First-principles data

Formula, Space group, Functional, Remark, Result
tetragonal Ag₂Hg₂TiS₄, I4̄2m, hybrid DFT (HSE06), doubtful: it relaxed to a cell whose proportions differ from the given one's by over 8%, unit cell volume 447.1 Å³; number of formula units Z 2
triclinic PtTi₁₅O₃₂, P1, DFT (r2SCAN), -, unit cell volume (Z = 1) 517.4 Å³; volume per atom 10.78 Å³
body-centered cubic wolfram, -, DFT (PBE), -, unit cell volume 32.02 Å³; number of atoms in the cell 2
YScIn2N4, P-1, SevenNet-l3i5 (machine-learned potential), -, unit cell volume (Z = 2) 210.1 Å³; volume per atom 13.13 Å³
tetragonal RbTlBr₃, P4mm, r2SCAN+rVV10, -, unit cell volume (Z = 1) 186.9 Å³; volume per atom 37.38 Å³
monoclinic CrBiS₂, C2/m, HSE12s, -, unit cell volume (Z = 2) 174.4 Å³
cubic Cs₂AgCoBr₆, Fm3̄m, r2SCAN+rVV10, -, unit cell volume (40 atoms) 1186 Å³
tetragonal In₂BPAs₂, I4̄m2, DFT (PBE), -, unit cell volume 273.1 Å³; number of formula units Z 2
monoclinic La₂Ir₂Al₃, C2/m, HISS+SOC, -, unit cell volume 290.6 Å³; number of atoms in the cell 14
cubic MnAg₃, Pm3̄m, BLYP, not the ground state, unit cell volume 74.30 Å³; number of formula units Z 1; volume per atom 18.57 Å³
antifluorite potassium chlorostannate, -, DFT (r2SCAN), -, unit cell volume (Z = 4) 999.3 Å³
KICl, P1, DFT (PBEsol), -, unit cell volume 236.5 Å³; number of atoms in the cell 6
tetragonal Ba₂ScBiO₆, P4/mmm, MACE-MPA-0 (machine-learned potential), -, unit cell volume (10 atoms) 155.1 Å³
Na2Ni3(PO4)2(OH)2, C2/m, r2SCAN+U, -, unit cell volume 387.6 Å³; number of atoms in the cell 38; volume per atom 10.20 Å³
TiWSe2, P-3m1, DFT (PBE), -, unit cell volume (4 atoms) 67.65 Å³; volume per atom 16.91 Å³
tetragonal Ba₂SrCr₂O₇, I4/mmm, PBE+U, -, unit cell volume 330.2 Å³; number of formula units Z 2
La3CuAl3Ge2, P-62m, hybrid DFT (HSE06), -, unit cell volume (9 atoms) 203.6 Å³
ZnSnSb2, I-42d, DFT (LDA), -, unit cell volume (16 atoms) 481.2 Å³; volume per atom 30.07 Å³
zinc blende cadmium(II) selenide, F4̄3m, DFT (PBEsol), -, unit cell volume (Z = 4) 225.9 Å³; volume per atom 28.24 Å³
Rb2Na2Ag2SbP, Pm, PET-MAD-S 1.6+D3(BJ) (machine-learned potential), -, unit cell volume 224.1 Å³; number of formula units Z 1
monoclinic GaAl₂PSb₂, Cm, hybrid DFT (HSE06), -, unit cell volume 311.3 Å³; number of atoms in the cell 12
orthorhombic Ag₇Ga, Pmmm, DFT (r2SCAN), -, unit cell volume 137.2 Å³; number of atoms in the cell 8
tetragonal germanium(IV) selenide, P4₁2₁2, vdW-DF3-opt1, -, unit cell volume (Z = 4) 312.1 Å³; volume per atom 26.01 Å³
TiTa2Nb2, C2/m, DFT (r2SCAN), -, unit cell volume 178.4 Å³; number of atoms in the cell 10
monoclinic AuBi₃O₆, P2/m, DFT (r2SCAN), -, unit cell volume (10 atoms) 154.9 Å³; volume per atom 15.49 Å³
rhombohedral Rb₂Ba₃Au₁₈, R3̄m, r2SCAN+rVV10, -, "unit cell volume (hexagonal axes, Z = 3) 1621 Å³"
monoclinic ZnInGaZrN₄, Pm, PET-OMAD-S (machine-learned potential), -, unit cell volume 107.7 Å³; number of atoms in the cell 8
orthorhombic SrPd₅Ge₂, Immm, DFT (PBEsol), -, unit cell volume (Z = 2) 278.7 Å³
monoclinic ScTaPb₂Ge₂, C2, DFT (PBE), -, unit cell volume (Z = 2) 253.8 Å³
EuGe2-type CaSi2, P-3m1, vdW-DF-C09, -, unit cell volume 63.49 Å³; number of formula units Z 1; volume per atom 21.16 Å³
hcp Tc, P63/mmc, PBE+D3, -, unit cell volume (2 atoms) 28.18 Å³
cubic GaB₃N₄, P4̄3m, DFT (LDA), -, unit cell volume 56.14 Å³; number of atoms in the cell 8; volume per atom 7.018 Å³